DFT-HSE06 run on ZnInAsTe [R3m] finished: formation energy per atom = -0.5 eV atom⁻¹
optB86b-vdW run on ordered MnIn0.5Al0.5 [P4/mmm] (remark: doubtful: the cells may differ in a second way, such as a distortion that only some of them made, so their differences needn't come from the stated change) finished: formation energy per atom = 0.0 eV atom⁻¹
DFT-PBEsol run on zinc-blende cadmium telluride [F-43m] finished: formation energy per atom = -0.4 eV atom⁻¹; vs expt.: formation enthalpy = -23 kcal/mol
r2SCAN+U+rVV10 run on Tl3Mn2I8 [C2/m] finished: formation energy per atom = -0.6 eV atom⁻¹